Q: What does DFT-r2SCAN give for ThPtGa (P-62m)?
A: The volume of the conventional unit cell is 191.2 Å³, the number of formula units Z is 3 and the volume per atom is 21.25 Å³.

Task: estimate the DFT (LDA) result for ε-titanium hydride.
Answer: volume of the conventional unit cell (6 atoms) 40.84 Å³

Task: estimate the r2SCAN+U result for MoO7V2 (Pa-3, #205).
Answer: volume of the conventional unit cell (40 atoms) 662.4 Å³

Q: What does PBEsol+D3(BJ) give for Cs2N3Cl (P4/mbm)?
A: The volume of the conventional unit cell (Z = 2) is 288.8 Å³.

Q: What does DFT-r2SCAN give for AlB2InN4 (Pm, #6)?
A: The volume of the conventional unit cell is 72.44 Å³, the number of formula units Z is 1 and the volume per atom is 9.055 Å³.

Q: What does MACE-MPA-0 (machine-learned potential) give for O6PbSr2Ti (I4/m, #87)?
A: The volume of the conventional unit cell is 274.2 Å³ and the number of atoms in the cell is 20.

Task: estimate the PET-OMat-S (machine-learned potential) result for GaLa2Pt (P4/mmm, #123).
Answer: volume of the conventional unit cell (Z = 1) 103.6 Å³

Q: What does PET-OMAD-S (machine-learned potential) give for Cd4S4SeZn (Imm2, #44)?
A: The volume of the conventional unit cell (20 atoms) is 483.4 Å³.

Q: What does PET-OMat-S (machine-learned potential) give for AsBeHZn (P3m1, #156)?
A: The volume of the conventional unit cell is 51.40 Å³, the number of formula units Z is 1 and the volume per atom is 12.85 Å³.

Q: What does DFT-PBEsol give for Cu4Ga2Zr3 (P-62m, #189)?
A: The volume of the conventional unit cell is 140.5 Å³ and the number of formula units Z is 1.

Task: estimate the DFT-r2SCAN result for Ba2RuSe6Sr (I4/m, #87).
Answer: volume of the conventional unit cell (Z = 2) 580.9 Å³

Task: estimate the DFT-r2SCAN result for Ni2Ti3Zn3 (R-3m, #166).
Answer: volume of the conventional unit cell (hexagonal axes, 24 atoms) 332.2 Å³

Q: What does optB86b-vdW give for Br2FRu (Immm, #71)?
A: The volume of the conventional unit cell (8 atoms) is 173.7 Å³.

Q: What does PET-OMAD-S (machine-learned potential) give for HfSe4Sn (Imma, #74)?
A: The volume of the conventional unit cell (24 atoms) is 614.9 Å³.

Q: What does r2SCANh give for chalcocyanite (copper sulfate)?
A: The volume of the conventional unit cell (24 atoms) is 270.5 Å³ and the volume per atom is 11.27 Å³.

Q: What does SevenNet-0 (machine-learned potential) give for Mg4Zn4S5Se3 (R3m)?
A: The volume of the conventional unit cell (hexagonal axes) is 1102 Å³ and the number of formula units Z is 3.

Task: estimate the DFT (LDA) result for LiBeSb (P4/nmm).
Answer: volume of the conventional unit cell 101.3 Å³ and number of atoms in the cell 6

Q: What does r2SCAN+rVV10 give for Cu4KTe3 (P4/mmm, #123)?
A: The volume of the conventional unit cell (Z = 1) is 180.8 Å³.

Task: estimate the SevenNet-0 (machine-learned potential) result for Ag7Fe (I4/mmm, #139).
Answer: volume of the conventional unit cell (16 atoms) 280.7 Å³ and volume per atom 17.54 Å³

Task: estimate the DFT-r2SCAN result for CuGaSe2 (P63/mmc).
Answer: volume of the conventional unit cell (Z = 2) 181.8 Å³

Task: estimate the SOGGA11 result for Nb3Si2Zr (Fmm2, #42).
Answer: volume of the conventional unit cell 411.0 Å³, number of atoms in the cell 24 and volume per atom 17.12 Å³

Task: estimate the r2SCAN+rVV10 result for Cd2Sb2Sr (P-3m1, #164).
Answer: volume of the conventional unit cell (5 atoms) 151.1 Å³

Task: estimate the DFT-HSE06 result for cadmium telluride.
Answer: volume of the conventional unit cell 282.9 Å³ and number of formula units Z 4

Q: What does DFT-PBEsol give for NaIF2 (P63/mmc)?
A: The volume of the conventional unit cell (Z = 2) is 166.4 Å³ and the volume per atom is 20.81 Å³.

Task: estimate the DFT-PBEsol result for Ir3CuAl4 (P4/mmm).
Answer: volume of the conventional unit cell (Z = 1) 105.9 Å³ and volume per atom 13.23 Å³

Q: What does DFT-PBE give for AgAl5S8 (F-43m, #216)?
A: The volume of the conventional unit cell is 1058 Å³, the number of atoms in the cell is 56 and the volume per atom is 18.89 Å³.

Q: What does DFT-PBEsol give for Ca2SiTe3Se (Amm2)?
A: The volume of the conventional unit cell (Z = 2) is 440.5 Å³.

Q: What does DFT-r2SCAN give for La2Pt3Al4Ge (P-4m2)?
A: The volume of the conventional unit cell is 197.2 Å³, the number of atoms in the cell is 10 and the volume per atom is 19.72 Å³.

Task: estimate the r2SCAN+rVV10 result for BrCl5Rb2 (R-3m, #166).
Answer: volume of the conventional unit cell (hexagonal axes) 684.2 Å³, number of formula units Z 3 and volume per atom 28.51 Å³

Task: estimate the DFT-HSE06 result for Ni3In (P63/mmc) (remark: doubtful).
Answer: volume of the conventional unit cell (Z = 2) 105.4 Å³

Q: What does PET-OMat-S (machine-learned potential) give for CdMgTe2 (R3m, #160)?
A: The volume of the conventional unit cell (hexagonal axes) is 425.1 Å³, the number of formula units Z is 3 and the volume per atom is 35.42 Å³.

Task: estimate the DFT-PBEsol result for Ge2Y (Cmmm, #65).
Answer: volume of the conventional unit cell 494.6 Å³, number of formula units Z 8 and volume per atom 20.61 Å³